DFT results

Within DFT (r2SCAN), ZnAuSc (P-6m2, no. 187) is found to have an interband ε2 (0.5 eV) of 85, an interband ε2 (0.75 eV) of 67, an interband ε2 (1 eV) of 30, an interband ε2 (1.25 eV) of 17, an interband ε2 (1.5 eV) of 14 and an interband ε2 (2 eV) of 13. Mn3V2Zr (P4/mmm, no. 123) was studied in DFT (r2SCAN), where its interband ε2 (0.5 eV) equals 49, its interband ε2 (0.75 eV) equals 26, its interband ε2 (1 eV) equals 27, its interband ε2 (1.25 eV) equals 27, its interband ε2 (1.5 eV) equals 23 and its interband ε2 (2 eV) equals 20.